DFT results

Crystal	Space group	Method	Result
TlFeO₃	Pnma	r2SCAN+U	enthalpy of formation -1.26 eV atom⁻¹
BaNdSn₂S₆	Pmc2₁	DFT (r2SCAN)	average Ba Bader charge 1.50 e; average Nd Bader charge 1.97 e; average Sn Bader charge 1.51 e; average S Bader charge -1.08 e